DFT results

Conduction-band electrons in BaMg2Si2 (I4/mmm, No. 139) was studied in HSE06 with spin–orbit coupling, where its thermopower at 600 K for a doping level of 1e+18 cm⁻³ equals 8 μV/K, its thermopower at 600 K for a doping level of 1e+19 cm⁻³ equals 8 μV/K, its thermopower at 600 K for a doping level of 1e+20 cm⁻³ equals 5 μV/K and its thermopower at 600 K for a doping level of 1e+21 cm⁻³ equals -37 μV/K.
Conduction-band electrons in delafossite copper indium oxide was studied in r²SCAN with spin–orbit coupling (remark: The undoped crystal's own electrons and holes change the coefficient by 10 μV/K or more up to 10¹⁸ per cm³ at 600 K and up to 10¹⁹ at 900 K, and the second set's often at heavier doping and lower temperature too. Those values hang on the gap, and on giving electrons and holes the same relaxation time. r2SCAN usually makes a gap too narrow. HSE06 gives these bands a gap of 1.68 eV), where its thermopower at 600 K for a doping level of 1e+18 cm⁻³ equals -452 μV/K, its thermopower at 600 K for a doping level of 1e+19 cm⁻³ equals -301 μV/K and its thermopower at 600 K for a doping level of 1e+20 cm⁻³ equals -126 μV/K.
Within HSE06 with spin–orbit coupling, conduction-band electrons in BaCu2F8 (C2, No. 5) (remark: The electrons are so heavy that they may hop rather than move in bands, which the calculation assumes) is found to have a thermopower at 600 K for a doping level of 1e+18 cm⁻³ of -840 μV/K, a thermopower at 600 K for a doping level of 1e+19 cm⁻³ of -642 μV/K, a thermopower at 600 K for a doping level of 1e+20 cm⁻³ of -443 μV/K and a thermopower at 600 K for a doping level of 1e+21 cm⁻³ of -242 μV/K.
Within r²SCAN with spin–orbit coupling, holes in In2SnTe (I-42d) (remark: The undoped crystal's own electrons and holes change the coefficient by 10 μV/K or more up to 10¹⁹ per cm³ at 300 K, up to 10¹⁹ at 600 K and up to 10²⁰ at 900 K, and the second set's often at heavier doping and lower temperature too. Those values, of which some even have their sign reversed, hang on the gap, and on giving electrons and holes the same relaxation time. r2SCAN usually makes a gap too narrow. HSE06 gives these bands a gap of 0.19 eV) is found to have a thermopower at 600 K for a doping level of 1e+18 cm⁻³ of -47 μV/K, a thermopower at 600 K for a doping level of 1e+19 cm⁻³ of 145 μV/K, a thermopower at 600 K for a doping level of 1e+20 cm⁻³ of 173 μV/K and a thermopower at 600 K for a doping level of 1e+21 cm⁻³ of 69 μV/K.
Within HSE06 with spin–orbit coupling, conduction-band electrons in BaBi2O4 (C2/m, No. 12) is found to have a thermopower at 600 K for a doping level of 1e+18 cm⁻³ of -598 μV/K, a thermopower at 600 K for a doping level of 1e+19 cm⁻³ of -401 μV/K, a thermopower at 600 K for a doping level of 1e+20 cm⁻³ of -208 μV/K and a thermopower at 600 K for a doping level of 1e+21 cm⁻³ of -46 μV/K.
Within HSE, conduction-band electrons in rhombohedral neodymium oxyfluoride is found to have a thermopower at 600 K for a doping level of 1e+18 cm⁻³ of -706 μV/K, a thermopower at 600 K for a doping level of 1e+19 cm⁻³ of -507 μV/K, a thermopower at 600 K for a doping level of 1e+20 cm⁻³ of -309 μV/K and a thermopower at 600 K for a doping level of 1e+21 cm⁻³ of -115 μV/K.
Within HSE06 with spin–orbit coupling, mobile holes (h⁺) in HfZr3S8 (R-3m, No. 166) is found to have a thermopower at 600 K for a doping level of 1e+18 cm⁻³ of 679 μV/K, a thermopower at 600 K for a doping level of 1e+19 cm⁻³ of 481 μV/K, a thermopower at 600 K for a doping level of 1e+20 cm⁻³ of 284 μV/K and a thermopower at 600 K for a doping level of 1e+21 cm⁻³ of 108 μV/K.
Within r²SCAN with spin–orbit coupling, mobile holes (h⁺) in SrSnS3 (Pnma, No. 62) (remark: The undoped crystal's own electrons and holes change the coefficient by 10 μV/K or more up to 10¹⁸ per cm³ at 900 K, and the second set's often at heavier doping and lower temperature too. Those values hang on the gap, and on giving electrons and holes the same relaxation time. r2SCAN usually makes a gap too narrow. HSE06 gives these bands a gap of 1.61 eV) is found to have a thermopower at 600 K for a doping level of 1e+18 cm⁻³ of 686 μV/K, a thermopower at 600 K for a doping level of 1e+19 cm⁻³ of 488 μV/K, a thermopower at 600 K for a doping level of 1e+20 cm⁻³ of 290 μV/K and a thermopower at 600 K for a doping level of 1e+21 cm⁻³ of 102 μV/K.